First-principles data

Q: What does PBEsol give for PdPtSi2 [P2_1/m]?
A: The cell volume V is 118.5 Å³ and the number of atoms in the cell is 8.